DFT results

Ta$_{2}$Ru$_{4}$NiIr in P4/mmm | SevenNet-0 (machine-learned potential) | lowest zone-center optical phonon frequency (negative if imaginary): 69.50 cm^-1
Ti$_{3}$MnPt$_{12}$ in P4/mmm | r2SCAN | absolute local spin moment on Mn including SOC: 4.22 Bohr magnetons
ZrNbMoS$_{5}$ in P3m1 | r2SCAN+rVV10 | net spin moment: 0.00 Bohr magnetons per atom
Fe$_{2}$GaV$_{3}$O$_{12}$ in Cmcm, (010) surface | r2SCAN+U | surface IP: 8.54 eV